Calculated properties

| formula | space group | case | method | remark | result |
|---|---|---|---|---|---|
| TeSe3O | P1 | - | HSE06+SOC | - | undoped conductivity over relaxation time (best conducting, 900 K) 8.1e-05 ×10¹⁸ per Ω m s; undoped conductivity over relaxation time (second, 900 K) 4e-05 ×10¹⁸ per Ω m s; undoped conductivity over relaxation time (third, 900 K) 2.4e-05 ×10¹⁸ per Ω m s |
| film of P6_3/mmc NiAs(10-11) on P6_3mc AlN(10-10), fit 2 | - | - | r2SCAN+rVV10 with HSE06 band edges | this method failed a lab check: a barrier's change between two metals on one substrate | electron barrier 3.00 eV; hole barrier 2.65 eV |
| Fe2RuZnN | P4/mmm | - | r2SCAN | - | resistivity times mean free path along worst axis 28.7 ×10⁻¹⁶ Ω m² |
| P4/nmm ZrSiSe(001) on top of I4/mcm Fe2B(001) | - | - | r2SCAN+rVV10 | - | work of separation 1.72 J/m²; shortest distance across 2.65 Å; contact potential 0.127 eV |
| Fe5Ni6Sn | C2/m | - | PBEsol | - | formation energy -0.04 eV per atom |
| Pd3AuSn2Sb6 | R-3 | - | r2SCAN | - | states at Fermi level with spin-orbit coupling 0.53 per eV per atom |
| SrPdBi | P-6m2 | - | r2SCAN+rVV10 | - | width of hyperbolic range 0.02 eV; mean interband ε2 from 800 to 2500 nm 9.3 |
| CaCdSn2Se4 | P2/m | cadmium vacancy (VCd), at the defect's most favorable μ limit | r2SCAN+rVV10 with HSE06 band edges | - | formation energy with Fermi level in mid gap -0.31 eV |
| La2Sc2As2O | I4/mmm | - | r2SCAN | - | nearest neighbours (Sc–O) 2.15 Å; nearest neighbours (La–O) 2.81 Å; nearest neighbours (Sc–As) 2.91 Å |
| CaZr2F10 | C2/c | - | r2SCAN | - | distance to the next valence band 0.00 eV |
| Rb5Au4 | P2_1/c | - | r2SCAN | - | states at Fermi level with spin-orbit coupling 0.51 per eV per atom |
| SnGeSi2 | I-42d | - | r2SCAN | signs depend on the cell's orientation | ions' part of the Pockels coefficient (r63) 0.13 pm/V; ions' part of the Pockels coefficient (r41) 0.20 pm/V |